{"formula": "TiMnIr2", "sg": "P4/mmm", "xc": "r²SCAN", "volume of the unit cell (Z = 1) [Å³]": 57.20}
{"formula": "SrTiO2", "sg": "P4/nmm", "xc": "r2SCAN+U", "volume of the unit cell (Z = 4) [Å³]": 237.6}
{"formula": "RbVCoH6", "sg": "C2/m", "xc": "r²SCAN", "volume of the unit cell (36 atoms) [Å³]": 347.0}
{"formula": "In5As2Sb3", "sg": "R3m", "xc": "HSE06", "volume of the unit cell (hexagonal axes) [Å³]": 972.5, "number of formula units Z": 3, "volume per atom [Å³]": 32.42}
{"formula": "LiBa4Ta3O12", "sg": "P63mc", "xc": "PBE", "volume of the unit cell [Å³]": 569.6, "number of formula units Z": 2}
{"formula": "TlCuGa2Te4", "sg": "I-42m", "xc": "r²SCAN", "volume of the unit cell [Å³]": 524.8, "number of formula units Z": 2}
{"formula": "MgLaInSiO6", "sg": "I-4", "xc": "LDA", "volume of the unit cell (20 atoms) [Å³]": 203.8}
{"formula": "ZnBeTe2", "sg": "Pmc21", "xc": "HSE06", "volume of the unit cell (Z = 2) [Å³]": 204.1}
{"formula": "V2InN", "sg": "R3m", "xc": "r²SCAN", "volume of the unit cell (hexagonal axes) [Å³]": 155.8, "number of atoms in the cell": 12}
{"formula": "Cs2NaVO4", "sg": "P21/m", "xc": "PBEsol", "volume of the unit cell (Z = 2) [Å³]": 304.4}
{"formula": "Fe6IrAl", "sg": "R-3m", "xc": "HSE12", "volume of the unit cell (hexagonal axes, 24 atoms) [Å³]": 314.5}
{"formula": "HfPdGa2", "sg": "P4/mmm", "xc": "rev-vdW-DF2", "volume of the unit cell (4 atoms) [Å³]": 65.93, "volume per atom [Å³]": 16.48}